First-principles data

[r2SCAN+rVV10] PbIF [I4/mmm]: formation energy = -1.66 eV per atom
[DFT (r2SCAN)] Li2BeCl4 [Fd-3m]: formation energy = -1.86 eV per atom; vs measured: Li2BeCl4 (phase not stated): formation enthalpy -1320 kJ/mol (298 K)
[DFT (r2SCAN)] hexagonal WN [P-6m2]: formation energy = -0.15 eV per atom; vs measured: formation enthalpy -24.5 kJ/mol, or -0.127 eV/atom (δ, WC-type, 298 K)
[r2SCAN+rVV10] PbC8Bi [Pmmm]: formation energy = 0.14 eV per atom
[DFT-PBE] Mn3NaO6 [Cm]: formation energy = -1.70 eV per atom
[r2SCAN+rVV10] Zn4Te3S [Pmn21]: formation energy = -0.62 eV per atom
[r2SCAN+D4] α-GeTe [R3m]: formation energy = -0.04 eV per atom; vs measured: formation enthalpy -7.8 kcal/mol (298 K)
[DFT (r2SCAN)] MoSBr [F-43m]: formation energy = -0.92 eV per atom